Task: estimate the DFT-r2SCAN result for YNaOS in R-3m (at the lattice parameters of YAgOS).
Answer: minimum optical phonon frequency ω_min at the Γ point (imaginary modes negative) 110.3 cm⁻¹

Q: What does DFT-r2SCAN give for Ni3AuN in Pmmm?
A: The unscreened Drude plasma energy is 3.74 eV, the smallest eigenvalue of the unscreened plasma frequency tensor is 3.33 eV, the negative of the ratio of the real to the imaginary part of the permittivity at 633 nm is 0.30, the solar absorptance at zero transmittance is 41 %, the T_lum (film thickness 10 nm) is 29 % and the width of the energy range where the principal components of Re ε differ in sign is 0.00 eV.